Calculations on BaMnIrP2 [I-4m2] with r2SCAN with spin–orbit coupling yield a magnetic anisotropy constant of -9.27 MJ/m³ and a magnetic anisotropy energy of -5.8 meV per magnetic atom.
With r2SCAN meta-GGA, we obtain for LiC<sub>2</sub>O<sub>2</sub> [C2/m] an elastic constant (C44) of 12.0 GPa, an elastic constant (C55) of 27.6 GPa, an elastic constant (C66) of 15.1 GPa, an elastic constant (C15) of 43.9 GPa, an elastic constant (C25) of 4.0 GPa and an elastic constant (C35) of 6.0 GPa.
With HSE06 with spin–orbit coupling, we obtain for BeCdSi<sub>2</sub>As<sub>4</sub> [I-4] a undoped conductivity over relaxation time (a, 900 K) of 0.00026 ×10¹⁸ per Ω m s and a undoped conductivity over relaxation time (c, 900 K) of 0.00024 ×10¹⁸ per Ω m s.
With HSE06 hybrid DFT, we obtain for a (10-10)-oriented surface of MgZn<sub>4</sub>Se<sub>5</sub> [P3m1] (terminated by Mg<sub>2</sub>Zn<sub>3</sub>Se<sub>5</sub> over Zn<sub>5</sub>Se<sub>5</sub>, from the bulk band edges) a surface ionization energy of 6.20 eV.
Calculations on MgGa<sub>2</sub>SiN<sub>4</sub> [I-42m] with HISS yield a calculated band gap by HISS of 5.13 eV and a calculated excess of the least direct gap over the band gap by HISS of 0.15 eV.
With r2SCAN meta-GGA, we obtain for TaVGe [Pnma] a states at Fermi level with spin-orbit coupling of 0.36 per eV per atom.
Calculations on La<sub>2</sub>Mg<sub>12</sub>In<sub>7</sub> [P-3] with r2SCAN meta-GGA yield a states at the Fermi level per eV per atom of its element (La 5d) of 0.67, a states at the Fermi level per eV per atom of its element (La 4f) of 0.13, a states at the Fermi level per eV per atom of its element (In 5s) of 0.036 and a states at the Fermi level per eV per atom of its element (In 5p) of 0.72.
Calculations on YAg6Al2 [P4/mmm] with r2SCAN meta-GGA yield a volume of 18.8 Å³/atom.
Calculations on Mg3Rh2Ag [P4/mmm] with r2SCAN meta-GGA yield a field gradient Vzz (Rh) of 1.64 ×10²¹ V/m², a field gradient's asymmetry (Rh) of 0.00, a field gradient Vzz (Ag) of -7.51 ×10²¹ V/m² and a field gradient's asymmetry (Ag) of 0.00.
With PET-OMAD-S (machine-learned potential), we obtain for AlGa [Cm] (remark: doubtful: the cell and its end members may not have kept one structure) an energy of mixing from Ga and Al in the R-3m structure of -47.15 meV/atom.
With PBEsol, at the ground state's structure, we obtain for tetragonal LaOF [P4/nmm] an estimated depth of Ce³⁺'s 5d level below the conduction band of 0.52 eV.
Calculations on Cu2ZnSnTe3Se [Cm] with r2SCAN+rVV10 yield a wavelength (dip in reflectance) of 660 nm and a reflectance (dip in reflectance) of 28 %.